DFT results

crystal, symmetry, functional, density of states N(E) averaged over approximately EF ± 0.4 eV [states/eV per atom]
KInSn, No. 216, optB88-vdW, 0.180
tetragonal lanthanum dicarbide, No. 139, PBE, 0.344